{"formula": "Pb₄SSeTe₂", "sg": "#6", "xc": "rVV10", "unit-cell volume [Å³]": 266.2, "number of atoms in the cell": 8}